Within AMSET without the carriers' screening of phonons (r2SCAN's bands fitted to HSE06's, with spin-orbit coupling), Te5S (C2) (temperature: 600, bands: hse06, carriers: electrons, doping: 19) is found to have a fraction of electron scattering due to polar phonons in the pure crystal at 600 K of 73 %, an intrinsic electron–polar-phonon scattering rate at 600 K of 38.2 per ps, an AMSET n-type conductivity at 600 K for n = 10¹⁹ cm⁻³ of 136 S/cm and an AMSET thermopower at n = 10¹⁹ cm⁻³ and T = 600 K of -305 uV/K.